r2SCAN+SOC run on Rh2ThB2C in I4/mmm, hole carriers (remark: The undoped crystal's own electrons and holes change the coefficient by 10 μV/K or more up to 10²¹ per cm³ at 300 K, up to 10²¹ at 600 K and up to 10²¹ at 900 K, and the second set's often at heavier doping and lower temperature too. Those values, of which some even have their sign reversed, hang on the overlap, and on giving electrons and holes the same relaxation time. r2SCAN can close a real gap) finished: S at carrier concentration 1e+18 cm⁻³ and T = 900 K = -3 μV K⁻¹, S at carrier concentration 1e+19 cm⁻³ and T = 900 K = -3 μV K⁻¹, S at carrier concentration 1e+20 cm⁻³ and T = 900 K = -3 μV K⁻¹, S at carrier concentration 1e+21 cm⁻³ and T = 900 K = -3 μV K⁻¹
r²SCAN run on CaGaO4B in Ccc2 (remark: signs depend on the cell's orientation) finished: second harmonic generation (SHG) coefficient d33 = -0.86 pm/V, second harmonic generation (SHG) coefficient d31 = 0.60 pm/V, second harmonic generation (SHG) coefficient d32 = 0.39 pm/V
r²SCAN run on Ru4Nb3Sc in Pmmm finished: 3d orbital population per Sc atom (occupied states) = 1.8, occupied Sc 3d band center relative to the Fermi level = -2.92 eV, 4d orbital population per Nb atom (occupied states) = 4.0, occupied Nb 4d band center relative to the Fermi level = -3.53 eV, 4d orbital population per Ru atom (occupied states) = 7.3, occupied Ru 4d band center relative to the Fermi level = -3.37 eV
r²SCAN run on RhCo2Ta in P4/mmm finished: magnetic transition temperature (MFA) = 620 K, Curie–Weiss temperature = 620 K, spin-wave bandwidth = 599 meV
SevenNet-l3i5 (machine-learned potential) run on AgPt6Sc in P4/mmm (remark: without LO-TO splitting) finished: highest Γ-point phonon frequency = 216 cm⁻¹
r²SCAN run on SrCs4F6 in R-3c finished: in-plane electron effective mass m*ab = 0.51 m_0, electron mass parallel to the c-axis = 0.55 m_0
r2SCAN with HSE06 band edges run on Ca2SiB2O7 in P-421m, Be on B's site, in the growth that favours it most (remark: further charges may be stable) finished: formation energy E_f of the defect with charge 0 for a Fermi level at the top of the valence band = 1.75 eV, formation energy E_f of the defect with charge -1 for a Fermi level at the top of the valence band = 3.27 eV
r²SCAN run on InTi2ZrC in P4/mmm finished: magnetic polarization J = 0.15 T, P(EF) = -13 %
r²SCAN run on Al3InAg4Ca2 in P-4m2 finished: Drude plasma frequency = 5.60 eV, square root of the mean-square Fermi velocity = 7.79 ×10⁵ m/s, ρλ = 12.8 ×10⁻¹⁶ Ω m², minimum plasma frequency = 4.12 eV, largest principal plasma frequency = 6.22 eV, ρ × λ (best axis) = 10.4 ×10⁻¹⁶ Ω m²
r²SCAN run on Ba2Au6GaSi in Fm-3m finished: ε2 at 3 eV excluding the intraband (Drude) term = 16, ε2 at 5 eV excluding the intraband (Drude) term = 4.9
GGA-PBEsol run on VTl2F4 in I4/mmm, -1% biaxial strain in the (110) plane finished: volume per atom = 16.5 Å³/atom
r²SCAN run on K2Ba(NO2)4 in C2/m finished: b-axis electron effective mass = 12 m_0